Simulation summary

According to r2SCAN+rVV10, bismuth sulfide (Bi₃S₄) (R3̄m) has a unscreened plasma energy of free electrons of 2.91 eV, a least unscreened plasma energy over polarisations of 0.97 eV, a lowest plasmon of 17.27 eV, a sunlight absorbed by an opaque piece of 56 %, a daylight through a 10 nm film of 37 % and a width of hyperbolic range of 0.30 eV.